Calculated properties

Formula & Symmetry & Theory & Result \\
\hline
Sr2ZnNAs & P21/m & DFT-r2SCAN & unit cell volume (10 atoms) 226.8 Å³; volume per atom 22.68 Å³ \\
Pb$_4$Sb$_6$S$_{13}$ & P1, no. 1 & r2SCAN+rVV10 & unit cell volume 1141 Å³; number of atoms in the cell 46 \\